First-principles data

compound, space group, case, functional, remark, result
Cu2B2Se3S, C2, holes, r2SCAN + SOC, -, thermopower S with 1e+18 carriers/cm³ at 600 K 566 μV K⁻¹; thermopower S with 1e+19 carriers/cm³ at 600 K 371 μV K⁻¹; thermopower S with 1e+20 carriers/cm³ at 600 K 200 μV K⁻¹; thermopower S with 1e+21 carriers/cm³ at 600 K 110 μV K⁻¹
Ca2GeO4 (dicalcium germanate), Fddd, p-type conduction, HSE06 + SOC, -, thermopower S with 1e+18 carriers/cm³ at 600 K 757 μV K⁻¹; thermopower S with 1e+19 carriers/cm³ at 600 K 559 μV K⁻¹; thermopower S with 1e+20 carriers/cm³ at 600 K 362 μV K⁻¹; thermopower S with 1e+21 carriers/cm³ at 600 K 175 μV K⁻¹
GaVO4 (gallium orthovanadate), C2/m, electron carriers, HSE06 + SOC, -, thermopower S with 1e+18 carriers/cm³ at 600 K -835 μV K⁻¹; thermopower S with 1e+19 carriers/cm³ at 600 K -637 μV K⁻¹; thermopower S with 1e+20 carriers/cm³ at 600 K -438 μV K⁻¹; thermopower S with 1e+21 carriers/cm³ at 600 K -238 μV K⁻¹
As1 Ba2 Mg1 P1, Cmc2_1, p-type conduction, HSE06 + SOC, -, thermopower S with 1e+18 carriers/cm³ at 600 K 566 μV K⁻¹; thermopower S with 1e+19 carriers/cm³ at 600 K 370 μV K⁻¹; thermopower S with 1e+20 carriers/cm³ at 600 K 191 μV K⁻¹; thermopower S with 1e+21 carriers/cm³ at 600 K 66 μV K⁻¹
InTa3O9 (indium tantalum oxide), P2_1/m, p-type conduction, HSE06 + SOC, -, thermopower S with 1e+18 carriers/cm³ at 600 K 799 μV K⁻¹; thermopower S with 1e+19 carriers/cm³ at 600 K 600 μV K⁻¹; thermopower S with 1e+20 carriers/cm³ at 600 K 403 μV K⁻¹; thermopower S with 1e+21 carriers/cm³ at 600 K 211 μV K⁻¹
Ba2GaSbO, P21/m, holes, r2SCAN + SOC, "The undoped crystal's own electrons and holes change the coefficient by 10 μV/K or more up to 10¹⁹ per cm³ at 600 K and up to 10²⁰ at 900 K, and the second set's often at heavier doping and lower temperature too. Those values, of which some even have their sign reversed, hang on the gap, and on giving electrons and holes the same relaxation time. r2SCAN usually makes a gap too narrow. HSE06 gives these bands a gap of 0.51 eV", thermopower S with 1e+19 carriers/cm³ at 600 K 364 μV K⁻¹; thermopower S with 1e+20 carriers/cm³ at 600 K 209 μV K⁻¹; thermopower S with 1e+21 carriers/cm³ at 600 K 52 μV K⁻¹
Cs2PtCl4 (cesium tetrachloroplatinate(II)), P4/mmm, electron carriers, r2SCAN + SOC, -, thermopower S with 1e+18 carriers/cm³ at 600 K -674 μV K⁻¹; thermopower S with 1e+19 carriers/cm³ at 600 K -476 μV K⁻¹; thermopower S with 1e+20 carriers/cm³ at 600 K -278 μV K⁻¹; thermopower S with 1e+21 carriers/cm³ at 600 K -89 μV K⁻¹
Cu2InGaTe4, I-4, holes, HSE06 + SOC, -, thermopower S with 1e+18 carriers/cm³ at 600 K 530 μV K⁻¹; thermopower S with 1e+19 carriers/cm³ at 600 K 334 μV K⁻¹; thermopower S with 1e+20 carriers/cm³ at 600 K 158 μV K⁻¹; thermopower S with 1e+21 carriers/cm³ at 600 K 57 μV K⁻¹